DFT results

* a-Ge20As22Sb21Te37: r2SCAN (remark: a learned potential made the glass) static k value 31.269